DFT results

We ran DFT-HSE06 on SrLaAsSe (R3m) and found that its unit-cell volume (hexagonal axes) is 364.9 Å³, its number of formula units Z is 3 and its volume per atom is 30.40 Å³.

When ordered Ga0.5Al0.5Sb (P-4m2) is calculated with DFT (LDA), the cell volume (4 atoms) is 113.9 Å³.

When SnSiS4 (I-4) is calculated with PET-OMAD-S (machine-learned potential), the cell volume is 297.9 Å³ and the number of atoms in the cell is 12.

When Ca3Mn3N5 (P-1) is calculated with DFT-r2SCAN, the unit cell volume (22 atoms) is 293.9 Å³.

When MgBe2S3 (Cc) is calculated with MS-PBEl, the unit cell volume is 410.9 Å³, the number of formula units Z is 4 and the volume per atom is 17.12 Å³.

We ran MACE-MPA-0 (machine-learned potential) on IrRhCo2 (R-3m) and found that its unit-cell volume (hexagonal axes, Z = 3) is 155.7 Å³.

When Sr2ZrHfO6 (Fm-3m) is calculated with DFT-PBEsol, the unit cell volume is 559.2 Å³, the number of formula units Z is 4 and the volume per atom is 13.98 Å³.

We ran DFT-PBEsol on Mg5SSe4 (Immm) and found that its cell volume V is 393.2 Å³ and its number of formula units Z is 2.

We ran DFT-PBEsol on BaPd2Sn2 (P-1) and found that its unit cell volume (5 atoms) is 122.4 Å³.

We ran r²SCAN+rVV10 on Cs2GaIBr6 (C2/c) and found that its unit-cell volume (40 atoms) is 1507 Å³.

We ran DFT-r2SCAN on ZrFe4Co8 (I4/mmm) and found that its cell volume V is 313.6 Å³ and its number of formula units Z is 2.

When Pd3Sb (Pmmn) is calculated with DFT-r2SCAN, the cell volume is 130.1 Å³, the number of formula units Z is 2 and the volume per atom is 16.26 Å³.

We ran OFR2 on LiLuNiSn (F-43m) and found that its volume of the conventional unit cell is 260.4 Å³, its number of atoms in the cell is 16 and its volume per atom is 16.27 Å³.

When α-CsSnI3 (Pm-3m) is calculated with DFT-r2SCAN, the unit cell volume (5 atoms) is 243.3 Å³.

We ran PBE+U on CuNiAs2O7 (P21) and found that its volume of the conventional unit cell (22 atoms) is 298.3 Å³.

When Zn4O(BO3)2 (P1) is calculated with DFT-r2SCAN, the unit cell volume is 148.6 Å³ and the number of atoms in the cell is 13.

We ran DFT-PBEsol on V3B8 (P6/mmm) and found that its volume of the conventional unit cell is 82.94 Å³, its number of atoms in the cell is 11 and its volume per atom is 7.540 Å³.

When double perovskite K2AgSbCl6 is calculated with PBEsol+D3, the cell volume V is 1109 Å³, the number of formula units Z is 4 and the volume per atom is 27.72 Å³.

When KTaOF4 (Immm) is calculated with DFT-r2SCAN, the unit cell volume is 261.4 Å³ and the number of formula units Z is 2.

We ran DFT-PBEsol on BaSrSH2 (C2/m) and found that its volume of the conventional unit cell is 452.4 Å³, its number of atoms in the cell is 20 and its volume per atom is 22.62 Å³.

When La4Al4SeS (C2/m) is calculated with PET-MAD-S 1.6 (machine-learned potential), the cell volume V is 530.0 Å³, the number of atoms in the cell is 20 and the volume per atom is 26.50 Å³.

When Co4ZrTaSi4 (Cmmm) is calculated with TM, the cell volume V is 255.4 Å³ and the number of formula units Z is 2.

When La3Cu2Zn4 (C2/m) is calculated with DFT-r2SCAN, the unit-cell volume (18 atoms) is 394.1 Å³ and the volume per atom is 21.89 Å³.

We ran DFT-PBEsol on Ta2TiC2Si (I4mm) and found that its volume of the conventional unit cell (12 atoms) is 160.6 Å³.